Simulation summary

[r²SCAN] Ba2PtCu (P21/m): unit cell volume = 246.5 Å³, number of formula units Z = 2
[HSE] ordered Mg0.5Cd0.5Cu (Fm-3m): unit cell volume = 253.5 Å³, number of atoms in the cell = 16
[PET-OMAD-S (machine-learned potential)] 2H-YCuO2 (P63/mmc): cell volume V (8 atoms) = 120.4 Å³, volume per atom = 15.05 Å³
[r²SCAN] CaCo4B4 (P42/n): volume of the conventional unit cell (Z = 2) = 179.6 Å³
[HSE06+D3] CuC4N2H4Cl2 (C2/m): unit-cell volume = 303.8 Å³, number of formula units Z = 2, volume per atom = 11.68 Å³
[PET-OMat-S (machine-learned potential)] LiHgSeH (R-3m): cell volume V (hexagonal axes) = 453.9 Å³, number of atoms in the cell = 24, volume per atom = 18.91 Å³
[B3LYP] Li2BeF4 (R-3): cell volume V (hexagonal axes) = 1376 Å³, number of atoms in the cell = 126
[r2SCAN+D4] AsOBr3 (Pnma): conventional cell volume (20 atoms) = 581.6 Å³, volume per atom = 29.08 Å³
[r²SCAN] Y2Pt (C2/m): conventional cell volume (12 atoms) = 315.7 Å³
[MACE-MPA-0+D3(BJ) (machine-learned potential)] In3Al2SbAs4 (Cm): unit-cell volume (20 atoms) = 540.8 Å³, volume per atom = 27.04 Å³
[GGA-PBE] rubidium hydroxide (P21/m): cell volume (Z = 2) = 110.2 Å³
[r²SCAN] RbKCd2Sb2 (P-3m1): unit cell volume (6 atoms) = 215.9 Å³, volume per atom = 35.99 Å³
[r²SCAN] PtTe5 (P21/m): volume of the conventional unit cell = 366.0 Å³, number of atoms in the cell = 12
[PBE+D3(BJ)] CuPt-ordered In0.5Ga0.5P (R3m): conventional cell volume (hexagonal axes, 12 atoms) = 276.1 Å³, volume per atom = 23.00 Å³
[GGA-PBEsol] In3P2As (P3m1): volume of the unit cell = 157.8 Å³, number of atoms in the cell = 6, volume per atom = 26.30 Å³
[r²SCAN] KCu2O4 (Fmmm): cell volume (28 atoms) = 428.7 Å³